Simulation summary

Q: What does r2SCAN+U give for NiV2O4(SeO3)2 (P-1, No. 2)?
A: The dE_g/dP is -12.4 meV/GPa, the theoretical band gap volume deformation potential is 0.82 eV, the theoretical dE_g^dir/d ln V is 0.36 eV, the log-log slope of magnetic moment versus volume is 0.00 and the K is 66.4 GPa.